Formula  Space group  Functional  Result
SnGeSi$_8$C$_{10}$  P1  PET-MAD-S 1.6 (machine-learned potential)  volume of the unit cell 220.5 Å³; number of formula units Z 1; volume per atom 11.02 Å³
GaTe  R3m  PBE+D3(BJ)  volume of the unit cell (hexagonal axes, 12 atoms) 357.8 Å³
NiCo$_3$Al$_2$  P4/mmm  PET-OMat-S (machine-learned potential)  volume of the unit cell (Z = 1) 68.48 Å³
B$_2$AsSb  P-4m2  PET-OMat-S (machine-learned potential)  volume of the unit cell (4 atoms) 64.61 Å³
LiHSe  Cc  HSE06  volume of the unit cell (12 atoms) 219.9 Å³; volume per atom 18.33 Å³
Nb$_{10}$ReNi  I4/mmm  LDA  volume of the unit cell (24 atoms) 392.9 Å³; volume per atom 16.37 Å³
CaFe2O4-type CaCo$_2$O$_4$  -  r2SCAN  volume of the unit cell 260.4 Å³; number of atoms in the cell 28
Na$_3$ScCl$_6$  R-3  PBEsol  volume of the unit cell (hexagonal axes) 739.1 Å³; number of formula units Z 3; volume per atom 24.64 Å³